First-principles data

PBE+D3 run on K₂MgC₂O₆ (space group #166) finished: unit-cell volume (hexagonal axes, Z = 3) = 401.6 Å³, volume per atom = 12.17 Å³
PET-OMat-S (machine-learned potential) run on VW₃N₄ (space group #156) finished: unit-cell volume (8 atoms) = 93.13 Å³